Simulation summary

With r²SCAN, we obtain for VMn2Pd5 (Pbam) an E above hull of 30 meV atom⁻¹, an energy of cohesion of 4.35 eV per atom, a density of states at the Fermi level of 0.65 per eV per atom, a bare Sommerfeld coefficient of 12.24 mJ/(mol K²) and a crystallographic density Dx of 9.75 g/cm³.
With r²SCAN, we obtain for Mg3Rh4Zn (R-3m) an E above hull of 2 meV atom⁻¹, an energy of cohesion of 4.01 eV per atom, a density of states at the Fermi level of 0.47 per eV per atom, a bare Sommerfeld coefficient of 8.80 mJ/(mol K²) and a crystallographic density Dx of 7.97 g/cm³.
With r2SCAN+rVV10, we obtain for Bi3Te4 (C2/m) an E above hull of 107 meV atom⁻¹, an energy of cohesion of 2.67 eV per atom, a density of states at the Fermi level of 0.38 per eV per atom, a bare Sommerfeld coefficient of 6.23 mJ/(mol K²), a crystallographic density Dx of 7.34 g/cm³ and a SOC-corrected formation energy of -0.099 eV per atom.
Calculations on Au8Ga2Sn (C2/m) with r²SCAN yield an E above hull of 34 meV atom⁻¹, an energy of cohesion of 3.38 eV per atom, a density of states at the Fermi level of 0.35 per eV per atom, a bare Sommerfeld coefficient of 9.1 mJ/(mol K²), a crystallographic density Dx of 14.32 g/cm³ and a SOC-corrected formation energy of -0.074 eV per atom.